Simulation summary

## InHfS3Cl (space group Pmma)
r2SCAN+rVV10 results
unit cell volume: 280.3 Å³
number of formula units Z: 2
volume per atom: 23.36 Å³

## SrB2SiS6 (space group P1)
PBEsol results
cell volume: 180.2 Å³
number of formula units Z: 1
volume per atom: 18.02 Å³

## Sc3SbTe2 (space group R-3m)
r²SCAN results
unit cell volume (hexagonal axes): 461.5 Å³
number of formula units Z: 3

## antiperovskite Mn3NiN (space group Pm-3m)
r2SCAN+rVV10 results
unit-cell volume: 57.65 Å³
number of atoms in the cell: 5

## CdHg3SSe3 (space group Pm)
HISS results
unit cell volume: 222.7 Å³
number of atoms in the cell: 8
volume per atom: 27.83 Å³

## Lu3HgN (space group Pm-3m)
r²SCAN results
volume of the unit cell (5 atoms): 99.75 Å³

## Bi2Se2S (space group C2/m)
r2SCAN+D3(BJ) results
unit-cell volume (Z = 2): 279.7 Å³
volume per atom: 27.97 Å³

## Li2TaNbO6 (space group P4/mmm)
r²SCAN results
volume of the unit cell: 121.5 Å³
number of formula units Z: 1

## Yb2Ti2O7 (space group Fd-3m)
revPBE+D3 results
volume of the unit cell (Z = 8): 1016 Å³

## L12 TiPt3 (space group Pm-3m)
r²SCAN results
conventional cell volume: 60.27 Å³
number of formula units Z: 1

## CuS (space group P63mc)
PET-OMat-S (machine-learned potential) results
volume of the conventional unit cell: 282.0 Å³
number of atoms in the cell: 16

## CrIrTe (space group Cmcm)
HSE06+D3(BJ) results
volume of the conventional unit cell (12 atoms): 219.9 Å³

## Sc3In(AsO4)4 (space group P-4m2)
r²SCAN results
unit-cell volume: 280.1 Å³
number of formula units Z: 1

## RbNaPtAs2 (space group Pbcm)
r²SCAN results
cell volume (20 atoms): 653.6 Å³

## TlTbSe2 (space group R-3m)
r2SCAN+rVV10 results
cell volume V (hexagonal axes): 343.6 Å³
number of atoms in the cell: 12

## Zn2SeTe (space group R3m)
PBEsol results
volume of the conventional unit cell (hexagonal axes): 301.8 Å³
number of formula units Z: 3
volume per atom: 25.15 Å³

## C3H3N7Se3 (space group P-1)
r2SCAN+D3(BJ) results
unit-cell volume: 441.8 Å³
number of formula units Z: 2

## ScBi (space group Pm-3m)
rMS-RPBEl results
cell volume V: 51.52 Å³
number of atoms in the cell: 2

## ScGa2InN4 (space group Cmmm)
PBEsol results
unit cell volume: 173.4 Å³
number of atoms in the cell: 16

## BaAu3Bi (space group C2/m)
r2SCAN+rVV10 results
unit cell volume (20 atoms): 518.2 Å³

## TiAl2 (space group Cmmm)
PBEsol results
unit cell volume: 186.8 Å³
number of formula units Z: 4
volume per atom: 15.57 Å³

## SrCa5SSe3Te2 (space group Cm)
PBEsol results
volume of the conventional unit cell: 661.6 Å³
number of formula units Z: 2

## WMoSe4 (space group Pmma)
PET-OMat-S+D3(BJ) (machine-learned potential) results
cell volume (12 atoms): 238.6 Å³

## Mg2Pd8Si (space group Immm)
r²SCAN results
unit-cell volume (22 atoms): 336.8 Å³
volume per atom: 15.31 Å³